Computed values

rhombohedral Cu₉Sc₂Y in R3̄m, no. 166 was studied in r2SCAN, where its energy above hull equals 10 meV/atom, its cohesive energy equals 4.15 eV/atom, its states at Fermi level equals 0.64 per eV per atom, its unenhanced Sommerfeld coefficient equals 18.0 mJ/(mol K²) and its density equals 7.12 g/cm³.